PI₃ (space group P6₃) by r2SCAN+D3(BJ) -> conventional cell volume (Z = 2) 322.7 Å³, volume per atom 40.33 Å³
Nb₃NaO₆ (space group Immm) by r2SCAN meta-GGA -> conventional cell volume (Z = 4) 477.6 Å³
AlZnCo₂Pd₂Ti₂ (space group P-4m2) by SevenNet-0 (machine-learned potential) -> conventional cell volume (Z = 1) 109.3 Å³
Mn3FeCo2Ni6 (space group Pmm2) by PET-OMat-S (machine-learned potential) -> conventional cell volume (Z = 1) 136.5 Å³